{"compound": "Ti2ZnO", "space_group": "Cmcm", "system": "(001) surface, 4.1 Å film", "method": "hybrid DFT (HSE06)", "density of electronic states g(E) within roughly 0.2 eV on either side of the Fermi level [states/eV per atom]": 0.657}
{"compound": "Cs2SrMnCl6", "space_group": "#225", "method": "r²SCAN+U+rVV10", "electron effective mass m* [m_e]": 4.30}
{"compound": "AuSe2", "space_group": "P2/c", "method": "optB86b-vdW", "magnetic moment per atom [Bohr magnetons per atom]": 0.00}
{"compound": "Cd2Pb2P3Sb", "space_group": "#5", "method": "DFT (LDA)", "density of electronic states g(E) within roughly 0.2 eV on either side of the Fermi level [states/eV per atom]": 0.025}
{"compound": "Mg2Ti3O8", "space_group": "P63mc", "system": "Al on Ti's site", "method": "hybrid DFT (HSE06)", "(0/-) level relative to the valence band maximum [eV]": 1.27, "(0/-) level's depth below the conduction band minimum [eV]": 3.12}
{"compound": "KNaLaCl5", "space_group": "#15", "method": "r²SCAN+rVV10 shifted to the HSE06 gap", "real part of the refractive index for E ∥ c at 589 nm": 1.61, "refractive index along the b axis at 589 nm": 1.64, "refractive index along a* (λ = 589 nm)": 1.64}
{"compound": "Pb2Sn6Se7S", "space_group": "Cm", "method": "rev-vdW-DF2", "mean atomic volume [A^3/atom]": 27.1}
{"compound": "CsBr4Cl", "space_group": "#141", "method": "r²SCAN+rVV10", "E_form [eV per atom]": -0.75}
{"compound": "SrPt3Ga4", "space_group": "#123", "method": "DFT (r2SCAN)", "CIELAB lightness L*": 84, "a* (CIELAB colour)": 1, "CIELAB yellow-blue coordinate b*": 11, "CIELAB chroma C*": 11}
{"compound": "Cs2LiGdCl6 elpasolite", "method": "r²SCAN+rVV10", "nearest-neighbour Li–Cl distance [Å]": 2.56, "nearest-neighbour Gd–Cl distance [Å]": 2.65, "nearest-neighbour Cs–Cl distance [Å]": 3.69}
{"compound": "Ti2NbO", "space_group": "Cmmm", "method": "r²SCAN+rVV10", "calculated band-gap energy [eV]": 0.00}
{"compound": "RhAsO4", "space_group": "I41md", "method": "DFT (r2SCAN)", "hole effective mass in the ab plane [m_e]": 2.5, "hole effective mass along c [m_e]": 3.0}
{"compound": "Pd8InSi2", "space_group": "C2/m", "method": "DFT (r2SCAN)", "mean Bader effective charge Q_B of Pd [e]": -0.36, "mean Bader effective charge Q_B of In [e]": 0.76, "mean Bader effective charge Q_B of Si [e]": 1.06}
{"compound": "Sn3TeSe8", "space_group": "#166", "system": "tin-on-selenium antisite defect, site multiplicity 18, Wyckoff letter h, frac. coords 0.16 0.84 0.08", "method": "r²SCAN+rVV10 with HSE06 band edges", "unpaired-electron count n_unp at a net charge of +3": 1, "unpaired-electron count n_unp at a net charge of +2": 0.00, "unpaired-electron count n_unp at a net charge of +1": 1}
{"compound": "rock-salt zinc(II) sulfide", "space_group": "#225", "method": "DFT (PBEsol)", "density of electronic states g(E) within roughly 0.4 eV on either side of the Fermi level [states/eV per atom]": 0.296}
{"compound": "In2NpBr6", "space_group": "#14", "method": "r²SCAN+U", "5s orbital population per In atom (occupied states)": 2.0, "In 5s-band center vs. VBM (occupied states) [eV]": -2.01, "5p orbital population per In atom (occupied states)": 0.8, "6d orbital population per Np atom (occupied states)": 2.2, "5f orbital population per Np atom (occupied states)": 3.8, "Np 5f-band center vs. VBM (occupied states) [eV]": -1.63}
{"compound": "α-calcium difluoride", "system": "complex formed by a substitutional lanthanum impurity at the calcium site and a missing calcium atom", "method": "DFT (r2SCAN)", "remark": "the host may rearrange around La_Ca–v_Ca(+1)", "(+/0) level relative to the valence band maximum [eV]": 0.10}
{"compound": "Hf3Ni4Si2", "space_group": "#189", "method": "DFT (r2SCAN)", "5d orbital population per Hf atom (occupied states)": 3.2, "centre of gravity of the occupied Hf 5d states with respect to the Fermi energy [eV]": -2.77, "3d orbital population per Ni atom (occupied states)": 8.8, "centre of gravity of the occupied Ni 3d states with respect to the Fermi energy [eV]": -2.17, "3p orbital population per Si atom (occupied states)": 3.1, "centre of gravity of the occupied Si 3p states with respect to the Fermi energy [eV]": -3.47}
{"compound": "CuAuF4", "space_group": "I4/mcm", "method": "DFT (r2SCAN)", "E_form [eV per atom]": -1.25}
{"compound": "rock-salt MgO(100) on top of orthorhombic FeSe2(101)", "method": "r²SCAN+rVV10", "interfacial work of separation [J/m^2]": 0.440, "shortest interatomic distance across the interface [Å]": 2.98, "interface dipole barrier [eV]": -0.193}
{"compound": "(NH4)2Zn5(HPO3)6·4H2O", "space_group": "#2", "method": "r²SCAN+rVV10", "3p orbital population per P atom (occupied states)": 1.5, "P 3p-band center vs. VBM (occupied states) [eV]": -5.10, "2p orbital population per O atom (occupied states)": 5.1, "O 2p-band center vs. VBM (occupied states) [eV]": -2.80}
{"compound": "RbLa2AgS4", "space_group": "#63", "method": "r²SCAN+rVV10", "E_form [eV per atom]": -1.92}
{"compound": "Ca11Si9As16", "space_group": "#1", "method": "DFT (r2SCAN)", "E_form [eV per atom]": -0.86}
{"compound": "AgZnF6", "space_group": "#163", "method": "hybrid DFT (HSE06)", "maximum absolute local magnetic moment on Ag (atomic-sphere integration) [μ_B]": 0.40, "maximum absolute local magnetic moment on F (atomic-sphere integration) [μ_B]": 0.20}
{"compound": "Ca4P6N12S", "space_group": "I-43m", "method": "r²SCAN shifted to the HSE06 gap", "direct-transition absorption onset at α = 10 × 10⁴ cm⁻¹ [eV]": 6.09, "α at 589 nm (direct transitions only) [per μm]": 0.00, "photovoltaic efficiency limit of a 0.5 μm film from direct optical transitions [%]": 0.0}
{"compound": "W15Mo16Fe", "space_group": "#216", "method": "DFT (PBEsol)", "mean atomic volume [A^3/atom]": 15.4}
{"compound": "trigonal Sc2C(0001) on top of cubic TiN(100)", "method": "r²SCAN+rVV10", "shortest interatomic distance across the interface [Å]": 2.24, "ΔΦ (Sc2C relative to TiN) [eV]": 1.19}
{"compound": "Pt2SeS", "space_group": "#115", "method": "DFT (r2SCAN)", "gravimetric heat capacity at constant volume (298 K) [J/g·K]": 0.180}
{"compound": "KSrHgSb", "space_group": "#216", "method": "r²SCAN shifted to the HSE06 gap+SOC", "long-wavelength limit of the optical refractive index n_∞": 4.06, "ε_inf": 16.5, "index of refraction n for 589 nm light": 3.38, "direct-transition absorption onset at α = 1 × 10⁴ cm⁻¹ [eV]": 0.93, "calculated E_onset − E_g [eV]": 0.00, "direct-transition absorption onset at α = 10 × 10⁴ cm⁻¹ [eV]": 1.22}
{"compound": "LaCuO3", "space_group": "#167", "method": "DFT (r2SCAN)", "unit-cell edge length a [Å]": 5.488, "lattice constant c [Å]": 13.17, "expt.": "a = 5.499, c = 13.217 Å (trigonal)"}
{"compound": "Rb3Mn2Cl4F3", "space_group": "Imm2", "method": "r²SCAN+U", "avg. spin mag. moment per Mn (own + induced) [μ_B]": 5}
{"compound": "Zr4Pt2NiPd", "space_group": "#6", "system": "biaxial ε_∥ = -0.8%, (001) plane", "method": "hybrid DFT (HSE06)", "mean atomic volume [A^3/atom]": 18.3}